Simulation summary

monoclinic C19H13BF2N2O2 in No. 9
functional: DFT-HSE06
calculated smallest direct gap: 2.38 eV
calculated band gap in the presence of spin-orbit coupling: 2.36 eV

triclinic C18H24CuN12O10V2 in No. 2
functional: DFT-HSE06
calculated smallest direct gap: 4.27 eV

monoclinic Ti2SnO6 in No. 14
functional: r2SCAN+rVV10
calculated smallest direct gap: 2.80 eV

monoclinic RbCaGeBr5 in No. 15
functional: DFT-HSE06
calculated smallest direct gap: 4.10 eV
calculated band gap in the presence of spin-orbit coupling: 4.01 eV